First-principles data

| Compound | Symmetry | Functional | Result |
|---|---|---|---|
| tetragonal In5CuTe8 | P-42m | r2SCAN+rVV10 | average phonon frequency of the Cu atoms 116 cm^-1; average phonon frequency of the In atoms 114 cm^-1; average phonon frequency of the Te atoms 102 cm^-1 |
| hexagonal VCsI3 | P63/mmc | r2SCAN+U+rVV10 | average phonon frequency of the Cs atoms 42 cm^-1; average phonon frequency of the V atoms 176 cm^-1; average phonon frequency of the I atoms 77 cm^-1 |
| tetragonal CaBaSi | P4/nmm | DFT (r2SCAN) | arithmetic mean of the phonon frequencies 140 cm^-1; Debye temperature ΘD based on the mean phonon frequency ⟨ω⟩ 269 K; widest gap in the phonon density of states 0 cm^-1; ZPVE 26.1 meV atom⁻¹; constant-volume specific heat (Cv, 298 K) 0.348 J/g·K |
| double perovskite Ti2MnCaO6 | P42mc | r2SCAN+U | average phonon frequency of the Ca atoms 207 cm^-1; average phonon frequency of the Mn atoms 177 cm^-1; average phonon frequency of the Ti atoms 309 cm^-1; average phonon frequency of the O atoms 417 cm^-1 |
| orthorhombic VLa3O6 | Cmc21 | r2SCAN+U | average phonon frequency of the La atoms 136 cm^-1; average phonon frequency of the V atoms 284 cm^-1; average phonon frequency of the O atoms 350 cm^-1 |
| beta-Zr2N2S | - | DFT (r2SCAN) | average phonon frequency of the Zr atoms 213 cm^-1; average phonon frequency of the N atoms 535 cm^-1; average phonon frequency of the S atoms 252 cm^-1 |
| K2CuBr3 | Pnma | r2SCAN+rVV10 | average phonon frequency of the K atoms 113 cm^-1; average phonon frequency of the Cu atoms 95 cm^-1; average phonon frequency of the Br atoms 96 cm^-1 |
| tetragonal Ag2La2O2SeS | P4mm | DFT (r2SCAN) | average phonon frequency of the Ag atoms 76 cm^-1; average phonon frequency of the La atoms 131 cm^-1; average phonon frequency of the O atoms 367 cm^-1; average phonon frequency of the Se atoms 126 cm^-1; average phonon frequency of the S atoms 191 cm^-1 |
| tetragonal Li2SnF6 (lithium hexafluorostannate) | P42/mnm | DFT (r2SCAN) | average phonon frequency of the Li atoms 337 cm^-1; average phonon frequency of the Sn atoms 217 cm^-1; average phonon frequency of the F atoms 306 cm^-1 |
| alpha-SrGeP2O8 | - | DFT (r2SCAN) | average phonon frequency of the Sr atoms 121 cm^-1; average phonon frequency of the Ge atoms 288 cm^-1; average phonon frequency of the P atoms 656 cm^-1; average phonon frequency of the O atoms 534 cm^-1 |
| cubic HfRu2Si | Fm-3m | DFT (r2SCAN) | average phonon frequency of the Ru atoms 198 cm^-1; average phonon frequency of the Hf atoms 156 cm^-1; average phonon frequency of the Si atoms 265 cm^-1 |
| Na6CoSe4 | P63mc | DFT (r2SCAN) | average phonon frequency of the Na atoms 149 cm^-1; average phonon frequency of the Co atoms 168 cm^-1; average phonon frequency of the Se atoms 116 cm^-1 |
| monoclinic VOF3 (vanadium oxytrifluoride) | P21/c | r2SCAN+rVV10 | average phonon frequency of the V atoms 386 cm^-1; average phonon frequency of the O atoms 455 cm^-1; average phonon frequency of the F atoms 330 cm^-1 |
| AgZnGaSe3 | Cm | r2SCAN+rVV10 | average phonon frequency of the Ag atoms 78 cm^-1; average phonon frequency of the Zn atoms 145 cm^-1; average phonon frequency of the Ga atoms 173 cm^-1; average phonon frequency of the Se atoms 158 cm^-1 |
| chalcopyrite zinc tin arsenide | I-42d | r2SCAN+rVV10 | average phonon frequency of the Zn atoms 149 cm^-1; average phonon frequency of the Sn atoms 137 cm^-1; average phonon frequency of the As atoms 175 cm^-1 |
| weberite-type NbNd3O7 | Pnma | DFT (r2SCAN) | average phonon frequency of the Nd atoms 138 cm^-1; average phonon frequency of the Nb atoms 253 cm^-1; average phonon frequency of the O atoms 397 cm^-1 |